Simulation summary

h-BN (P63/mmc), Be on B's site next to a vacancy of N; PBE0; binding energy (positive = bound) for (Be_B-V_N)^× from Be_B′ + V_N^•: 2.98 eV; binding energy (positive = bound) for (Be_B-V_N)′ from Be_B′ + V_N^×: 1.90 eV; binding energy (positive = bound) for (Be_B-V_N)′′ from Be_B′ + V_N′: 0.65 eV
alpha-Al2O3, Ge_Al–La_Al pair; HSE06 (remark: some electrons of Ge_Al–La_Al(-3) may be the host's own; some electrons of Ge_Al(-3) may be the host's own); binding energy (positive = bound) for Fermi level at the conduction band minimum: 0.94 eV
monoclinic ZrO2 (No. 14), N_O–Ta_Zr pair; HSE06 (remark: N_O–Ta_Zr(+6) may not be converged); binding energy (positive = bound) for (N_O-Ta_Zr)^•••••• from N_O^••••• + Ta_Zr^•: -1.12 eV
ordered Hf0.5Zr0.5O2 (No. 7), O_i–O_i pair, chemically ordered alloy; PBE0 (remark: the host may rearrange around O_i(+2)); binding energy (positive = bound) for (O_i-O_i)^•• from O_i^× + O_i^••: 0.43 eV